First-principles data

Compound, Space group, Theory, Unit cell volume [Å³], Number of atoms in the cell, Volume per atom [Å³]
InCu3, P-6m2, DFT (LDA), 54.79, 4, 13.70